DFT results

Sn<sub>2</sub>Pb<sub>6</sub>TeS<sub>3</sub>Se<sub>4</sub> [Cm] by PBEsol → unit cell volume 879.1 Å³, number of formula units Z 2, volume per atom 27.47 Å³
TaNaCs<sub>2</sub>Te<sub>4</sub> [I-42m] by r2SCAN → unit cell volume (Z = 2) 679.2 Å³
CuGe<sub>2</sub>Sb<sub>2</sub> [P3m1] by r2SCAN+rVV10 → unit cell volume (5 atoms) 128.1 Å³
LaLuAl2O6 [Imm2] by MACE-MPA-0 (machine-learned potential) → unit cell volume (Z = 2) 213.6 Å³, volume per atom 10.68 Å³
PdAg<sub>2</sub>TlF<sub>8</sub> [Cmmm] by r2SCAN → unit cell volume 375.4 Å³, number of formula units Z 2
calcium hexafluorosilicate [R-3] by SevenNet-l3i5+D3(BJ) (machine-learned potential) → unit cell volume (hexagonal axes) 323.9 Å³, number of formula units Z 3
TaTi<sub>4</sub>C<sub>5</sub> [I4/m] by r2SCAN → unit cell volume 207.0 Å³, number of formula units Z 2, volume per atom 10.35 Å³
IrSr<sub>2</sub>Si [Amm2] by r2SCAN → unit cell volume (Z = 2) 221.4 Å³, volume per atom 27.68 Å³